Computed values

compound, symmetry, case, functional, remark, result
C15H10Cl2N4O2, P-1, -, r2SCAN+rVV10, -, hull distance 355 meV/atom; E_coh per atom 5.12 eV per atom; theoretical density 1.62 g cm⁻³
Mg4ZnO5, I4/mmm, at 12 GPa, PET-OMat-S (machine-learned potential), -, average lattice thermal conductivity at 300 K 26.64 W/(m·K); κ_lat ⊥ c at 300 K 30.31 W/(m·K); isotropic average of the lattice thermal conductivity tensor at 300 K in the absence of isotopic disorder 28.36 W/(m·K)
BeSiSb2, I-42d, -, "a thermal average over PBEsol's bands (fitted to HSE06's, with spin-orbit coupling)", -, electron conductivity mass m*c from the HSE06 band structure 0.391 m_e; hole conductivity effective mass (HSE06 bands) 0.289 m_e
Ca11(CN2)2N6, P42/mnm, -, DFT-HSE06, -, ε∞ 4.65; refractive index (RI) 2.16; birefringence Δn 0.113; reflectance R (hν < Eg) 0.134; electronic part of the polarisability (αel) 49.1 Å³ per formula unit
vacancy-ordered double perovskite Cs2SnBr6, -, -, SCAN, -, formation energy from the elements -1.4 eV per atom
Al1 Mg1 Zr1, -, "(10-10)-oriented film, roughly 14 angstroms thick, using the ordered phase's crystallographic axes, outermost aluminum atoms replaced by gallium", DFT-HSE06, -, work function 3.9 eV
Au1 Cl8 Cs1 Hg2, P-1, -, r2SCAN+rVV10, -, principal EFG component Vzz at the Cs site -10.6 ×10²¹ V/m²; Cs-site field-gradient asymmetry parameter 0.82; size of the Cs NMR quadrupolar coupling CQ 0.880 MHz; highest-frequency Cs NQR line 0.175 MHz
Ag1 Ga1 Se1 Te1, I212121, -, r2SCAN+rVV10, -, principal EFG component Vzz at the Te site -26.1 ×10²¹ V/m²; Te-site field-gradient asymmetry parameter 0.94; principal EFG component Vzz at the Se site -20.5 ×10²¹ V/m²; Se-site field-gradient asymmetry parameter 0.60
Cr3 F12 Mg1 Tl2, R-3m, -, r2SCAN+U, -, net magnetization 0.6 μB/atom
Ba1 Bi1 F1 Se2, P4/nmm, p-type transport, HSE06+SOC, -, thermoelectric power (TEP) at 300 K with doping of 1e+18 per cubic centimetre 536 uV/K; thermoelectric power (TEP) at 300 K with doping of 1e+19 per cubic centimetre 338 uV/K; thermoelectric power (TEP) at 300 K with doping of 1e+20 per cubic centimetre 137 uV/K; thermoelectric power (TEP) at 300 K with doping of 1e+21 per cubic centimetre 41 uV/K
Gd3 I3 Mn1, P21/m, gadolinium-155 Mössbauer spectra, r2SCAN+rVV10, -, average isomer shift relative to the SmPd3 source 0.36 mm/s
amorphous In-Si-O (cation ratio In:Si = 73:27), -, -, r2SCAN+rVV10, a learned potential made the glass, harmonic specific heat at 500 K 0.488 J/g·K; harmonic specific heat at 600 K 0.507 J/g·K
La2 Rh2 Sn1, Immm, -, DFT-r2SCAN, -, absorption cross section per unit volume of a small sphere in water from 400 to 700 nm 14 μm²/μm³; absorption cross section per unit volume of a small sphere in water from 700 to 1350 nm 6.2 μm²/μm³
As2 Ca1 Cd2, P-3m1, -, DFT-r2SCAN, -, density of states effective mass for electrons 0.096 m_e; effective density of states in the conduction band at 300 K 7.5e+17 cm⁻³; energy separation to the next conduction band 0.28 eV; mh 0.39 m_e; effective hole mass for density of states calculations 0.75 m_e; effective density of states in the valence band at 300 K 1.6e+19 cm⁻³
Ir2 Nb1 W1, Pmmm, -, DFT-r2SCAN, -, avg. Bader charge (Nb) 1.27 e; avg. Bader charge (W) 0.84 e; avg. Bader charge (Ir) -1.05 e
Hg1 Rb2 Sn1 Te4, I-42m, -, r2SCAN+rVV10, -, bandgap pressure coefficient αP -80.3 meV/GPa; calculated hydrostatic deformation potential of the gap (dE_g/dlnV) 1.61 eV; calculated direct-gap volume deformation potential aV 1.64 eV; bulk modulus under hydrostatic loading 20.0 GPa